1. Hf3Ti2TaN6 [C2/m], (010) surface, 4.7 Å film: PBEsol+DMFT linear specific heat coefficient γ 23.58 mJ/(mol K²)